DFT results

tetragonal NbCuAl (#129) | MACE-MPA-0 (machine-learned potential) | minimum optical phonon frequency ω_min at the Γ point (imaginary modes negative) 82.89 cm-1
Sr5Fe5O14 (Pmmm) | r2SCAN+U | DOS at E_F 0.072 per eV per atom
rhombohedral BaSrGaNbO6 (#166), (2,2) superlattice | DFT (PBEsol) | atomic volume 12.6 Å³/atom
tetragonal Tl2ZnSnSe4 (#121) | HSE06 hybrid DFT | calculated E_g^dir 1.118 eV
monoclinic TlSr2ScBr8 (#10) | r2SCAN+rVV10 | atomic volume 35.1 Å³/atom
a-Ge-Se-Ga (34 at.% Se and 26 at.% Ga, balance Ge) | r2SCAN+rVV10 (remark: a learned potential made the glass) | vibrational specific heat (harmonic, T = 500 K) 0.330 J/g·K | vibrational specific heat (harmonic, T = 600 K) 0.332 J/g·K
monoclinic Co2Cr3O12 (#14) | r2SCAN meta-GGA | calculated bandgap energy 1.17 eV
Mn5Si3-type Ti5Si3 | RPBE | magnetic moment 0.00 μB per atom
Gd2S3-type Sc2O3, free carriers (electrons) | r2SCAN+SOC | thermopower at 300 K for a doping level of 1e+18 cm⁻³ -473 μV/K | thermopower at 300 K for a doping level of 1e+19 cm⁻³ -278 μV/K | thermopower at 300 K for a doping level of 1e+20 cm⁻³ -110 μV/K | thermopower at 300 K for a doping level of 1e+21 cm⁻³ -28 μV/K
monoclinic Sr2(CN2)ICl (#8) | r2SCAN meta-GGA | density of states effective mass for electrons 0.47 m₀ | effective DOS N_c (T = 300 K) 8.2e+18 cm⁻³ | energy separation to the next conduction band 0.45 eV | hole effective mass 2.9 m₀ | hole density-of-states effective mass 3.5 m₀ | 300 K effective density of valence-band states N_V 1.6e+20 cm⁻³
orthorhombic La2Te (#62), (112) slab | r2SCAN+rVV10 (remark: perhaps lowered by a distortion) | surface energy γ 0.76 J/m^2
monolayer WSSe stacked on monolayer MgPSe3 | r2SCAN+rVV10 with HSE06 band edges | conduction band offset ΔE_c (positive if lower in the bottom layer) 0.236 eV
tetragonal Y2Zn2Sn (#127) | r2SCAN meta-GGA | V_zz(Y) -9.24 ×10²¹ V/m² | asymmetry parameter η of the Y EFG tensor 0.21 | V_zz(Zn) -6.88 ×10²¹ V/m² | asymmetry parameter η of the Zn EFG tensor 0.67 | magnitude of the Zn quadrupole coupling constant 20.3 MHz | highest NQR transition frequency for Zn 5.67 MHz
tetragonal Sr2Ge4TeO12 (#125) | r2SCAN meta-GGA | density ρ 4.83 g/cm³ | decomposition energy ΔE_d (compound minus competing phases) 129 meV atom⁻¹ | atomization energy per atom 4.88 eV/atom
cubic Ti6Sn2N (#225) | r2SCAN meta-GGA | absorptive part of the interband relative permittivity at 3 eV 10 | absorptive part of the interband relative permittivity at 5 eV 9.8
orthorhombic CuHgSI (#33) | r2SCAN+rVV10 | calculated band gap of the nonpolar reference structure 1.16 eV
tetragonal NaAuF4 (#140) | r2SCAN meta-GGA | E_hull 0.0 meV atom⁻¹ | atomization energy per atom 3.25 eV/atom | density ρ 5.97 g/cm³ | formation energy per atom including spin-orbit coupling -1.934 eV/atom [experiment: density = 5.88 g/cm³ (KBrF4 type, powder, X-ray density)]
β-BiAsO4 | r2SCAN meta-GGA | mean longitudinal optical phonon energy ħω_LO 50 meV | high-frequency dielectric constant ε_∞ used in the polaron model 4.98 | zero-frequency permittivity ε(0) used in polaron modelling 33.2
C13H22N2O2 (P-1) | r2SCAN+rVV10 | NN H–N separation 1.02 Å | NN C–H separation 1.09 Å | NN C–O separation 1.24 Å
monoclinic Ba2Cd3In (#8) | r2SCAN meta-GGA | 5p-projected electron count per Ba site in the occupied bands 6.0 | barycentre of the filled part of the Ba 5p band referenced to the Fermi energy -14.12 eV | 4d-projected electron count per Cd site in the occupied bands 10 | barycentre of the filled part of the Cd 4d band referenced to the Fermi energy -8.96 eV | 5s-projected electron count per In site in the occupied bands 1.7 | barycentre of the filled part of the In 5s band referenced to the Fermi energy -5.08 eV
tetragonal La2MgRh4Bi3 (#115) | r2SCAN meta-GGA | DOS at E_F with SOC 0.53 per eV per atom
IrO2 (Pa-3), (111) surface | RPBE | RPBE-calculated adsorption energy E_ads for OH 0.33 eV | ΔE(*O) − ΔE(*OH) (GGA-RPBE) 1.72 eV
monoclinic CuGa2Se3Br (#8) | r2SCAN+rVV10 | mean Cu Bader volume 15.2 Å^3 | mean Ga Bader volume 14.4 Å^3 | mean Se Bader volume 30.3 Å^3 | mean Br Bader volume 33.6 Å^3
hexagonal Sr7H12Br2 (#174) | r2SCAN meta-GGA | r2SCAN E_g w/o SOC 4.27 eV
wurtzite ZnO (#186), Au_Zn | HSE06 hybrid DFT | donor level (+1/0) above E_v 0.51 eV | donor level (+1/0) below E_c 2.02 eV | acceptor level (0/-1) above E_v 1.55 eV | acceptor level (0/-1) below E_c 0.98 eV [experiment: ZnO (P63mc): defect level above the valence band = 450 meV (for Au, acceptor, on Zn site)]
tetragonal Rb2CoH5 (#123) | r2SCAN meta-GGA | valence-band separation E_v1 − E_v2 0.00 eV
monoclinic Bi2Ti2O7 (#12), V_Ti, at the chemical potential limit most favorable to the defect | r2SCAN with HSE06 band edges (remark: further charges may be stable) | E_form at the VBM (q = -4) 9.92 eV
triclinic Hf2TiSe3S3 (#1), at a pressure of 6 GPa | r2SCAN+D3(BJ) | minimum optical phonon frequency ω_min at the Γ point (imaginary modes negative) 65.33 cm-1
cubic Hf(BH4)4 (#215) | r2SCAN+rVV10 | mean Hf Bader volume 11.0 Å^3 | mean B Bader volume 4.0 Å^3 | mean H Bader volume 10.1 Å^3
RbPtO6I (P312) | G0W0+BSE | energy of the lowest optically active exciton 3.346 eV
monoclinic BaPt2S4 (#11), free carriers (electrons) | HSE06+SOC | thermopower at 600 K for a doping level of 1e+18 cm⁻³ -628 μV/K | thermopower at 600 K for a doping level of 1e+19 cm⁻³ -429 μV/K | thermopower at 600 K for a doping level of 1e+20 cm⁻³ -233 μV/K | thermopower at 600 K for a doping level of 1e+21 cm⁻³ -65 μV/K
rhombohedral Cs4Th3PuS8 (#166) | HSE06 hybrid DFT | calculated bandgap energy 0.00 eV